At the DFT-r2SCAN level, cubic AgBaBiSr in F-43m shows a conventional cell volume of 557.7 Å³ and a number of formula units Z of 4. According to DFT-r2SCAN, orthorhombic B4Fe2Ni2Zn in Immm has a unit cell volume (18 atoms) of 155.5 Å³ and a volume per atom of 8.640 Å³. At the DFT-HSE06 level, monoclinic BaCoO5Ta in C2/c shows a volume of the conventional unit cell of 462.0 Å³, a number of atoms in the cell of 32 and a volume per atom of 14.44 Å³. According to r2SCAN+D4, rhombohedral Br3Cr has a unit-cell volume (hexagonal axes) of 646.1 Å³ and a number of formula units Z of 6. At the DFT-r2SCAN level, CaNiN in P42/mmc shows a cell volume V (Z = 2) of 87.54 Å³. At the MACE-MPA-0 (machine-learned potential) level, HfNiSi2 in Pmn21 shows a cell volume V of 112.2 Å³, a number of formula units Z of 2 and a volume per atom of 14.03 Å³. According to PET-OMAD-S (machine-learned potential), rhombohedral ordered In0.4Al0.6N in R-3m has a volume of the conventional unit cell (hexagonal axes, 30 atoms) of 298.8 Å³. At the rev-vdW-DF2 level, La2Pt2IBr in C2/m shows a unit-cell volume of 759.8 Å³ and a number of atoms in the cell of 24. According to DFT-r2SCAN, tetragonal Lu2O5Ru in P42/m has a conventional cell volume of 400.3 Å³ and a number of atoms in the cell of 32. According to DFT-HSE06, Mn16SiGe in C2/m has a volume of the unit cell of 378.2 Å³, a number of atoms in the cell of 36 and a volume per atom of 10.51 Å³. At the r2SCAN+rVV10 level, tetragonal C2N4Si in P-4n2 shows a unit cell volume (Z = 2) of 260.0 Å³. According to DFT-PBE, NbTiMo2 in Fm-3m has a cell volume V of 261.2 Å³ and a number of atoms in the cell of 16. According to mBEEF, CaLa in P4/nmm has a conventional cell volume (4 atoms) of 161.6 Å³. According to DFT-r2SCAN, cubic PdTe in Fm-3m has a volume of the conventional unit cell of 172.7 Å³, a number of formula units Z of 4 and a volume per atom of 21.59 Å³. According to DFT-PBE, monoclinic AlGaO3 in Cm has a volume of the conventional unit cell of 206.4 Å³ and a number of atoms in the cell of 20. According to DFT-PBEsol, cubic IRb in F-43m has a volume of the conventional unit cell (8 atoms) of 548.3 Å³ and a volume per atom of 68.53 Å³. According to GFN1-xTB (tight binding), triclinic Mo2SSe7W2 in P1 (remark: doubtful: it relaxed to a cell whose proportions differ from the given one's by over 8%) has a unit-cell volume of 226.8 Å³ and a number of atoms in the cell of 12. At the PBE+U level, monoclinic CrF11TlV2 in C2/m shows a volume of the conventional unit cell (30 atoms) of 419.7 Å³. At the DFT-r2SCAN level, La2WO5 in I4/m shows a cell volume (Z = 4) of 489.6 Å³. At the DFT-PBEsol level, pyrite-type NiS2 in Pa-3 shows a conventional cell volume of 168.2 Å³, a number of atoms in the cell of 12 and a volume per atom of 14.02 Å³. According to DFT-HSE06, rhombohedral C4MgN8Zn3 in R-3m has a volume of the conventional unit cell (hexagonal axes) of 518.4 Å³ and a number of formula units Z of 3. According to PBE+U, Gd2Ni12P7 in P-6 has a cell volume V (Z = 1) of 262.7 Å³. At the r2SCAN+D3(BJ) level, In2TeSe in P63mc shows a volume of the conventional unit cell of 262.6 Å³ and a number of formula units Z of 2. At the DFT-PBEsol level, Mn4Fe4Pt in I4/mmm shows a unit cell volume of 204.3 Å³ and a number of atoms in the cell of 18. According to r2SCAN+rVV10, trigonal B2PS3W in P-3m1 has a volume of the conventional unit cell (Z = 2) of 210.4 Å³. According to PET-OMat-S (machine-learned potential), hexagonal C2SiW in P63mc has a unit cell volume of 93.75 Å³ and a number of atoms in the cell of 8. At the DFT-r2SCAN level, orthorhombic HfN4Sc3 in Cmmm shows a unit cell volume (16 atoms) of 182.7 Å³. According to r2SCAN+U, K2Mn4FeAlO12 in C2/m has a unit cell volume of 550.8 Å³ and a number of atoms in the cell of 40. At the r2SCAN+rVV10 level, monoclinic Cs2KNiO4 in P21/m shows a unit-cell volume (16 atoms) of 329.1 Å³. At the r2SCAN+U level, monoclinic Li4Ni5O12 in C2/c shows a conventional cell volume of 756.8 Å³, a number of atoms in the cell of 84 and a volume per atom of 9.010 Å³. According to HSE12s, tetragonal As2Ge2ScZr in P4mm has a unit cell volume (Z = 1) of 113.5 Å³. At the DFT-PBE level, orthorhombic Ba2Sb2Zn in Ibam shows a cell volume (Z = 4) of 720.3 Å³ and a volume per atom of 36.02 Å³.